compound	space group	method	result
GaAlP₂	P3m1	MS2	volume of the unit cell 82.51 Å³; number of formula units Z 1
SrZnSi	P63/mmc	HISS	volume of the unit cell (Z = 2) 143.6 Å³
MnTl2SnPo4	I-42m	r2SCAN+rVV10	volume of the unit cell (16 atoms) 540.3 Å³
MgAl2	Cmmm	PET-OMat-S (machine-learned potential)	volume of the unit cell (Z = 4) 219.7 Å³
HfPb₂GeO₈	Cmmm	DFT (PBEsol)	volume of the unit cell 299.6 Å³; number of formula units Z 2
BiInO₂	R3̄m	r2SCAN meta-GGA	volume of the unit cell (hexagonal axes) 201.5 Å³; number of atoms in the cell 12
BaCuAl	P4/nmm	r2SCAN+rVV10	volume of the unit cell (Z = 2) 172.2 Å³; volume per atom 28.70 Å³
Li5CuO4	C2/m	WC	volume of the unit cell (Z = 2) 194.5 Å³
Ca₄TeSIBr	P2/m	r2SCAN meta-GGA	volume of the unit cell (8 atoms) 232.2 Å³; volume per atom 29.03 Å³
LaCoAl	C2/m	SevenNet-0 (machine-learned potential)	volume of the unit cell (12 atoms) 240.6 Å³; volume per atom 20.05 Å³
TiTeF8	I-42m	r2SCAN+rVV10	volume of the unit cell 300.2 Å³; number of formula units Z 2
GaAl₄BN₆	P3m1	DFT (PBE)	volume of the unit cell 121.2 Å³; number of formula units Z 1